{"formula": "TlAlSSe", "sg": "Pm, #6", "xc": "vdW-DF2", "unit cell volume (Z = 2) [Å³]": 239.6}